DFT results

Ni1 P1 Ta4 [P4/mcc, No. 124] was studied in PBEsol + SOC, where its (1/ρ)(dρ/dT) at 300 K equals 0.37 % per K, its electrical resistivity at 77 K equals 13 micro-ohm cm, its 8 nm wire resistivity at 300 K along the best of three axes equals 66 micro-ohm cm, its current-weighted MFP at 300 K equals 2.4 nm, its τ_Drude (300 K) equals 7.6 fs and its Wiedemann–Franz electronic thermal conductivity at 300 K equals 9.2 W/m-K.
Within r²SCAN, L21 TmPd₂In is found to have a (1/ρ)(dρ/dT) at 300 K of 0.34 % per K, an electrical resistivity at 77 K of 3.8 micro-ohm cm, a 8 nm wire resistivity at 300 K along the best of three axes of 27 micro-ohm cm, a current-weighted MFP at 300 K of 6.5 nm, a τ_Drude (300 K) of 7.5 fs and a Wiedemann–Franz electronic thermal conductivity at 300 K of 43 W/m-K.
In1 Pd1 Pr1 [P6̄2m, No. 189] was studied in r²SCAN, where its (1/ρ)(dρ/dT) at 300 K equals 0.34 % per K, its electrical resistivity at 77 K equals 16 micro-ohm cm, its 8 nm wire resistivity at 300 K along the best of three axes equals 57 micro-ohm cm, its current-weighted MFP at 300 K equals 3.0 nm, its τ_Drude (300 K) equals 5.3 fs and its Wiedemann–Franz electronic thermal conductivity at 300 K equals 9.7 W/m-K.
Within PBEsol + SOC, Pd1 Pt2 Sr2 [Immm, No. 71] is found to have a (1/ρ)(dρ/dT) at 300 K of 0.35 % per K, an electrical resistivity at 77 K of 4.2 micro-ohm cm, a 8 nm wire resistivity at 300 K along the best of three axes of 30 micro-ohm cm, a current-weighted MFP at 300 K of 16 nm, a τ_Drude (300 K) of 23 fs and a Wiedemann–Franz electronic thermal conductivity at 300 K of 35 W/m-K.
Within r²SCAN, copper [Fm3̄m, No. 225] is found to have a (1/ρ)(dρ/dT) at 300 K of 0.37 % per K, an electrical resistivity at 77 K of 0.24 micro-ohm cm, a 8 nm wire resistivity at 300 K along the best of three axes of 11 micro-ohm cm, a current-weighted MFP at 300 K of 40 nm, a τ_Drude (300 K) of 34 fs and a Wiedemann–Franz electronic thermal conductivity at 300 K of 430 W/m-K.
Within r²SCAN, Cu2 Ge1 La2 Si1 [P6̄m2, No. 187] is found to have a (1/ρ)(dρ/dT) at 300 K of 0.36 % per K, an electrical resistivity at 77 K of 9.8 micro-ohm cm, a 8 nm wire resistivity at 300 K along the best of three axes of 81 micro-ohm cm, a current-weighted MFP at 300 K of 11 nm, a τ_Drude (300 K) of 20 fs and a Wiedemann–Franz electronic thermal conductivity at 300 K of 13 W/m-K.
MgPt5P [P4/mmm] was studied in r²SCAN, where its (1/ρ)(dρ/dT) at 300 K equals 0.36 % per K, its electrical resistivity at 77 K equals 2.7 micro-ohm cm, its 8 nm wire resistivity at 300 K along the best of three axes equals 31 micro-ohm cm, its current-weighted MFP at 300 K equals 13 nm, its τ_Drude (300 K) equals 17 fs and its Wiedemann–Franz electronic thermal conductivity at 300 K equals 49 W/m-K.
Bi2 Ca1 [Cmcm, No. 63] was studied in PBEsol + SOC, where its (1/ρ)(dρ/dT) at 300 K equals 0.34 % per K, its electrical resistivity at 77 K equals 13 micro-ohm cm, its 8 nm wire resistivity at 300 K along the best of three axes equals 69 micro-ohm cm, its current-weighted MFP at 300 K equals 5.7 nm, its τ_Drude (300 K) equals 7.7 fs and its Wiedemann–Franz electronic thermal conductivity at 300 K equals 13 W/m-K.